| Formula | Symmetry | Functional | Result |
|---|---|---|---|
| triclinic C<sub>14</sub>H<sub>14</sub>OSe | P-1 | r²SCAN+rVV10 | G 5.5 GPa; modulus of elasticity 14.4 GPa; transverse contraction ratio 0.30; ρ<sub>calc</sub> 1.60 g cm⁻³; bulk modulus (K) 11.5 GPa; Ranganathan–Ostoja-Starzewski anisotropy index 3.8 |
| hexagonal Al<sub>3</sub>CrY<sub>3</sub>Ge<sub>2</sub> | P-62m | r²SCAN | G 68.4 GPa; modulus of elasticity 163 GPa; transverse contraction ratio 0.19; ρ<sub>calc</sub> 5.02 g cm⁻³; bulk modulus (K) 86.5 GPa; Ranganathan–Ostoja-Starzewski anisotropy index 0.20 |
| hexagonal In<sub>3</sub>Zr<sub>5</sub>B | P6<sub>3</sub>/mcm | r²SCAN | G 65.7 GPa; modulus of elasticity 162 GPa; transverse contraction ratio 0.23; ρ<sub>calc</sub> 7.23 g cm⁻³; bulk modulus (K) 101 GPa; Ranganathan–Ostoja-Starzewski anisotropy index 0.04 |
| monoclinic C<sub>2</sub>Te<sub>2</sub>F<sub>6</sub> | P2<sub>1</sub>/c | r²SCAN+D4 | G 4 GPa; modulus of elasticity 9 GPa |
| monoclinic Cu(OH)F (copper(II) hydroxyfluoride) | P2<sub>1</sub>/c | r²SCAN+rVV10 | G 22.9 GPa; modulus of elasticity 62.8 GPa; transverse contraction ratio 0.37; ρ<sub>calc</sub> 4.29 g cm⁻³; bulk modulus (K) 82.3 GPa; Ranganathan–Ostoja-Starzewski anisotropy index 3.0 |
| monoclinic Co<sub>2</sub>Y<sub>3</sub>Si<sub>4</sub> | C2/m | r²SCAN | G 70.6 GPa; modulus of elasticity 173 GPa; transverse contraction ratio 0.23; ρ<sub>calc</sub> 5.18 g cm⁻³; bulk modulus (K) 106 GPa; Ranganathan–Ostoja-Starzewski anisotropy index 0.52 |
| hexagonal BiCa | P6<sub>3</sub>/mmc | r²SCAN+rVV10 | G 19 GPa; modulus of elasticity 49 GPa |
| monoclinic PdNi<sub>3</sub>Zr<sub>3</sub>As<sub>4</sub> | Pm | r²SCAN | G 65.0 GPa; modulus of elasticity 169 GPa; transverse contraction ratio 0.30; ρ<sub>calc</sub> 7.79 g cm⁻³; bulk modulus (K) 139 GPa; Ranganathan–Ostoja-Starzewski anisotropy index 0.15 |